Simulation summary

| Compound | Space group | Method | Remark | Result |
|---|---|---|---|---|
| AsH4Br | No. 129 | r²SCAN+D3(BJ) | - | volume of the unit cell (12 atoms) 161.2 Å³; volume per atom 13.43 Å³ |
| Ba2SrHf3O9 | No. 25 | r2SCAN | doubtful | volume of the unit cell (Z = 1) 215.6 Å³ |
| Pd2Cu2Zn7 | Imm2 | r2SCAN | - | volume of the unit cell 305.4 Å³; number of formula units Z 2 |
| Pb3UO6 | No. 62 | r2SCAN | - | volume of the unit cell (Z = 8) 1410 Å³ |
| Sc2GeSe4 | No. 166 | HSE06+D3(BJ) | - | volume of the unit cell (hexagonal axes, Z = 3) 503.5 Å³; volume per atom 23.98 Å³ |
| CsCl-type LuPd | - | HSEsol | - | volume of the unit cell (2 atoms) 39.44 Å³ |
| TiTaB4 | No. 191 | r2SCAN | - | volume of the unit cell 52.80 Å³; number of formula units Z 1 |
| BaCaZnAs2 | No. 36 | HSE06 | - | volume of the unit cell (20 atoms) 537.3 Å³ |